DFT results

- Cu2ZnTiS4 (No. 121), p-type carriers: HSE06 + spin-orbit coupling maximum power factor divided by relaxation time at 300 K 13 ×10¹⁰ W/(m K² s), maximum power factor divided by relaxation time at 600 K 36 ×10¹⁰ W/(m K² s), maximum power factor divided by relaxation time at 900 K 48 ×10¹⁰ W/(m K² s)
- Rb2CeNpS6 (Fm-3m): r2SCAN+rVV10 E_above_hull 146 meV per atom, E$_{coh}$ per atom 4.49 eV atom⁻¹, mass density 4.37 g/cm³, ΔH$_f$ (incl. SOC) -1.572 eV atom⁻¹
- interface of In$_x$Al$_{1-x}$As (x = 0.625) with AlSb on GaSb(001): HSE06 + spin-orbit coupling CBO (AlSb relative to In$_{0.625}$Al$_{0.375}$As) 0.935 eV, VBO (In$_{0.625}$Al$_{0.375}$As relative to AlSb) -0.277 eV, calculated E$_g$(In$_{0.625}$Al$_{0.375}$As) 0.798 eV, calculated E$_g$(AlSb) 1.456 eV
- strontium tin oxide (SrSnO$_3$) (C222$_1$): r²SCAN hole eff. mass (b direction) 2.7 mₑ, hole effective mass along a 4.7 mₑ, m*$_h$,∥c 22 mₑ
- La$_3$AuSnSe$_7$ (P6$_3$): r2SCAN+rVV10 in-plane (ab) hole effective mass 0.81 mₑ, m*$_h$,∥c 2.4 mₑ
- NbRu$_2$Zn (Fm$\bar{3}$m), pressurized to 10 GPa: r2SCAN-L average volume per atom 14.1 Å3/atom
- cubic PbSe (100) on a monoclinic B$_4$C (010) substrate: r2SCAN+rVV10 minimum distance across the interface d$_{min}$ 2.01 Å
- Ta2Al3In (Fmmm): optB88-vdW average volume per atom 22.5 Å3/atom
- rhodium diantimonide (RhSb$_2$) (P2$_1$/c): HSE06 + spin-orbit coupling effective mass of holes m$_h$ along the highest-mass direction 0.69 mₑ, hole density-of-states effective mass 0.62 mₑ, effective valence band density of states (300 K) 1.2e+19 cm^-3
- YGaV$_2$O$_8$ (I$\bar{4}$), in the unit cell of YScV$_2$O$_8$: r2SCAN+D3(BJ)-ATM lowest zone-center optical phonon frequency (negative if imaginary) -109.0 cm^-1, mean electronic dielectric constant ε$_∞$ 5.419, long-wavelength index of refraction (isotropic average) 2.328, birefringence (n$_e$ − n$_o$) -0.186
- SrGeP (P4/nmm): r2SCAN+rVV10 ⟨q$_{Bader}$⟩(Sr) 1.44 e, ⟨q$_{Bader}$⟩(Ge) -0.03 e, ⟨q$_{Bader}$⟩(P) -1.41 e
- FeGa$_2$GeO$_6$ (C2/c): r2SCAN+U E_above_hull 30 meV per atom, mass density 5.66 g/cm³
- Mg$_2$CdHgTe$_4$ (I$\bar{4}$): PBEsol lowest zone-center optical phonon frequency (negative if imaginary) 31.45 cm^-1
- FeP$_3$ (Im$\bar{3}$): r²SCAN density of states at the Fermi energy 0.17 per eV per atom
- NaLiGe2Cl6 (R3): PBEsol (remark: without LO-TO splitting) highest-frequency Γ mode without LO–TO splitting 300 cm^-1
- BaTa$_2$N$_4$ (Cc): r²SCAN stiffness coefficient c$_{44}$ 32.8 GPa, stiffness coefficient c$_{55}$ 32.8 GPa, stiffness coefficient c$_{66}$ 25.1 GPa, stiffness coefficient c$_{15}$ 4.9 GPa, stiffness coefficient c$_{25}$ -3.8 GPa, stiffness coefficient c$_{35}$ 0.0 GPa